Q: What does r2SCAN+D4 give for Y2Cu2O2(OH)SeS (space group R-3m, no. 166)?
A: The resistivity times mean free path is 36.8 10⁻¹⁶ Ω m², the resistivity times mean free path, along the best axis is 24.5 10⁻¹⁶ Ω m² and the spin polarisation of the current, negative for the minority spin is 0.00 %.